Calculated properties

According to r²SCAN, WAlGe in F222, No. 22 has a per-atom electron population of the occupied W(5d) states of 5.3, an occupied W 5d band centre relative to EF of -2.70 eV, a per-atom electron population of the occupied Al(3p) states of 2.1, an occupied Al 3p band centre relative to EF of -4.48 eV, a per-atom electron population of the occupied Ge(4s) states of 1.3 and an occupied Ge 4s band centre relative to EF of -9.27 eV. At the r²SCAN+U level, MgCoGe2O6 in P-1 shows a r.m.s. amplitude of vibration of magnesium parallel to the a axis at 298 K of 0.071 Å, an RMS atomic displacement (Mg, b axis, 298 K) of 0.080 Å, a square root of the c-axis mean-square displacement (MSD) of Mg at 298 K of 0.080 Å, a r.m.s. amplitude of vibration of cobalt parallel to the a axis at 298 K of 0.067 Å, an RMS atomic displacement (Co, b axis, 298 K) of 0.071 Å and a square root of the c-axis mean-square displacement (MSD) of Co at 298 K of 0.071 Å. According to r²SCAN+rVV10, BaPd2GeSe4 in I-42m has a Ba 5d partial density of states at the Fermi level per eV per Ba atom of 0.049, a Pd 4d partial density of states at the Fermi level per eV per Pd atom of 0.33, a Ge 4s partial density of states at the Fermi level per eV per Ge atom of 0.034, a Ge 4p partial density of states at the Fermi level per eV per Ge atom of 0.062 and a Se 4p partial density of states at the Fermi level per eV per Se atom of 0.16. According to r²SCAN + spin-orbit coupling, skutterudite IrSb3 has a spin-orbit-induced spin splitting in the valence band of 0.00 meV, a valence-band spin-splitting strength αv of 0.00 eV Å, a spin-orbit split-off energy of the conduction band of 0.14 eV, a magnitude of the conduction-band spin splitting of 0.00 meV and a conduction band spin splitting parameter αc of 0.00 eV Å. At the r²SCAN+rVV10 level, SrCaN in C2/m shows a worst-axis ρ0λ of 307 ×10⁻¹⁶ Ω m². At the r²SCAN+rVV10 level, C28H18N4O4S4 in P-1, No. 2 shows a NN C–H separation of 1.08 Å, a NN C–N separation of 1.15 Å, a minimum C–C interatomic distance of 1.34 Å, a NN C–O separation of 1.36 Å and a NN C–S separation of 1.75 Å. At the r²SCAN level, Na2(H2SeO3)(SeO4)·H2O in Cmc2_1, No. 36 shows a NN H–O separation of 0.97 Å, a NN Se–O separation of 1.63 Å and a NN Na–O separation of 2.34 Å. According to r²SCAN with HSE06 band edges, P on Ge's site in Ca3Ge4 in P63/m (site 2d at 2/3 1/3 0.25, in the growth that favours it most) has a defect formation energy E^f for a mid-gap Fermi level of 0.67 eV.